DFT results

1. Ag6Ga (R-3, rhombohedral): r²SCAN free-carrier plasma frequency 7.32 eV, rms Fermi velocity ⟨v_F²⟩^(1/2) 11.2 ×10⁵ m/s, product of electrical resistivity ρ and carrier mean free path λ 10.8 ×10⁻¹⁶ Ω m², smallest principal plasma frequency 7.21 eV, maximum plasma energy ħω_p 7.38 eV, product of resistivity and electron mean free path along the most favourable axis 10.4 ×10⁻¹⁶ Ω m²
2. Y4GeBiTe2 (P2/m, monoclinic): r2SCAN+rVV10 free-carrier plasma frequency 3.45 eV, rms Fermi velocity ⟨v_F²⟩^(1/2) 7.11 ×10⁵ m/s, product of electrical resistivity ρ and carrier mean free path λ 29.6 ×10⁻¹⁶ Ω m², smallest principal plasma frequency 3.34 eV, maximum plasma energy ħω_p 3.58 eV, product of resistivity and electron mean free path along the most favourable axis 28.5 ×10⁻¹⁶ Ω m²
3. YZr4Ru5 (P4/mmm, tetragonal): r²SCAN free-carrier plasma frequency 4.27 eV, rms Fermi velocity ⟨v_F²⟩^(1/2) 6.93 ×10⁵ m/s, product of electrical resistivity ρ and carrier mean free path λ 19.9 ×10⁻¹⁶ Ω m², smallest principal plasma frequency 3.59 eV, maximum plasma energy ħω_p 4.58 eV, product of resistivity and electron mean free path along the most favourable axis 17.2 ×10⁻¹⁶ Ω m²
4. Ca2Pd6ZnB (R-3m): r²SCAN free-carrier plasma frequency 3.57 eV, rms Fermi velocity ⟨v_F²⟩^(1/2) 5.67 ×10⁵ m/s, product of electrical resistivity ρ and carrier mean free path λ 22.9 ×10⁻¹⁶ Ω m², smallest principal plasma frequency 3.37 eV, maximum plasma energy ħω_p 3.93 eV, product of resistivity and electron mean free path along the most favourable axis 18.2 ×10⁻¹⁶ Ω m²
5. La4RhSe3 (Cmmm, orthorhombic): r2SCAN+rVV10 free-carrier plasma frequency 2.50 eV, rms Fermi velocity ⟨v_F²⟩^(1/2) 3.17 ×10⁵ m/s, product of electrical resistivity ρ and carrier mean free path λ 26.6 ×10⁻¹⁶ Ω m², smallest principal plasma frequency 1.86 eV, maximum plasma energy ħω_p 3.16 eV, product of resistivity and electron mean free path along the most favourable axis 17.2 ×10⁻¹⁶ Ω m²
6. Ca3Au2Zn (P4/mmm): r²SCAN free-carrier plasma frequency 6.18 eV, rms Fermi velocity ⟨v_F²⟩^(1/2) 7.01 ×10⁵ m/s, product of electrical resistivity ρ and carrier mean free path λ 10.1 ×10⁻¹⁶ Ω m², smallest principal plasma frequency 6.14 eV, maximum plasma energy ħω_p 6.27 eV, product of resistivity and electron mean free path along the most favourable axis 10.1 ×10⁻¹⁶ Ω m²
7. Ti4NbSiSb2 (I4/mcm, tetragonal): r²SCAN free-carrier plasma frequency 2.57 eV, rms Fermi velocity ⟨v_F²⟩^(1/2) 2.41 ×10⁵ m/s, product of electrical resistivity ρ and carrier mean free path λ 20.5 ×10⁻¹⁶ Ω m², smallest principal plasma frequency 2.19 eV, maximum plasma energy ħω_p 3.20 eV, product of resistivity and electron mean free path along the most favourable axis 16.0 ×10⁻¹⁶ Ω m²
8. TiNi4Ir (C2/m, monoclinic): r²SCAN free-carrier plasma frequency 3.85 eV, rms Fermi velocity ⟨v_F²⟩^(1/2) 2.87 ×10⁵ m/s, product of electrical resistivity ρ and carrier mean free path λ 10.3 ×10⁻¹⁶ Ω m², smallest principal plasma frequency 3.18 eV, maximum plasma energy ħω_p 4.16 eV, product of resistivity and electron mean free path along the most favourable axis 8.91 ×10⁻¹⁶ Ω m²
9. ScRuGe (Pnma, orthorhombic): r²SCAN free-carrier plasma frequency 3.19 eV, rms Fermi velocity ⟨v_F²⟩^(1/2) 2.68 ×10⁵ m/s, product of electrical resistivity ρ and carrier mean free path λ 14.0 ×10⁻¹⁶ Ω m², smallest principal plasma frequency 2.33 eV, maximum plasma energy ħω_p 4.03 eV, product of resistivity and electron mean free path along the most favourable axis 9.56 ×10⁻¹⁶ Ω m²
10. Ba3PaZr2O9 (P-3m1, trigonal): r²SCAN free-carrier plasma frequency 0.56 eV, rms Fermi velocity ⟨v_F²⟩^(1/2) 1.13 ×10⁵ m/s, product of electrical resistivity ρ and carrier mean free path λ 258 ×10⁻¹⁶ Ω m², current spin polarisation P 60 %
11. Sc4NbN5 (Immm, orthorhombic): r²SCAN free-carrier plasma frequency 4.16 eV, rms Fermi velocity ⟨v_F²⟩^(1/2) 6.31 ×10⁵ m/s, product of electrical resistivity ρ and carrier mean free path λ 19.1 ×10⁻¹⁶ Ω m², smallest principal plasma frequency 1.41 eV, maximum plasma energy ħω_p 5.48 eV, product of resistivity and electron mean free path along the most favourable axis 11.7 ×10⁻¹⁶ Ω m²
12. Hf5Al3 (P63/mcm): r²SCAN free-carrier plasma frequency 2.42 eV, rms Fermi velocity ⟨v_F²⟩^(1/2) 2.33 ×10⁵ m/s, product of electrical resistivity ρ and carrier mean free path λ 21.2 ×10⁻¹⁶ Ω m², smallest principal plasma frequency 2.31 eV, maximum plasma energy ħω_p 2.63 eV, product of resistivity and electron mean free path along the most favourable axis 17.2 ×10⁻¹⁶ Ω m²
13. Hf4GaSb (P4/mcc, tetragonal): r²SCAN free-carrier plasma frequency 3.19 eV, rms Fermi velocity ⟨v_F²⟩^(1/2) 4.45 ×10⁵ m/s, product of electrical resistivity ρ and carrier mean free path λ 23.7 ×10⁻¹⁶ Ω m², smallest principal plasma frequency 2.47 eV, maximum plasma energy ħω_p 4.29 eV, product of resistivity and electron mean free path along the most favourable axis 14.4 ×10⁻¹⁶ Ω m²
14. ordered Sr1.5Ca3.5Pd2 (C2/m, monoclinic): r²SCAN free-carrier plasma frequency 2.17 eV, rms Fermi velocity ⟨v_F²⟩^(1/2) 3.04 ×10⁵ m/s, product of electrical resistivity ρ and carrier mean free path λ 34.4 ×10⁻¹⁶ Ω m², smallest principal plasma frequency 1.91 eV, maximum plasma energy ħω_p 2.33 eV, product of resistivity and electron mean free path along the most favourable axis 30.9 ×10⁻¹⁶ Ω m²
15. ZrMnNi (Amm2, orthorhombic): r²SCAN free-carrier plasma frequency 2.38 eV, rms Fermi velocity ⟨v_F²⟩^(1/2) 2.37 ×10⁵ m/s, product of electrical resistivity ρ and carrier mean free path λ 23.1 ×10⁻¹⁶ Ω m², smallest principal plasma frequency 2.24 eV, maximum plasma energy ħω_p 2.49 eV, product of resistivity and electron mean free path along the most favourable axis 20.6 ×10⁻¹⁶ Ω m²
16. Y6SbO12 (R-3, rhombohedral): r²SCAN free-carrier plasma frequency 0.70 eV, rms Fermi velocity ⟨v_F²⟩^(1/2) 0.73 ×10⁵ m/s, product of electrical resistivity ρ and carrier mean free path λ 80.7 ×10⁻¹⁶ Ω m², smallest principal plasma frequency 0.47 eV, maximum plasma energy ħω_p 0.79 eV, product of resistivity and electron mean free path along the most favourable axis 64.0 ×10⁻¹⁶ Ω m²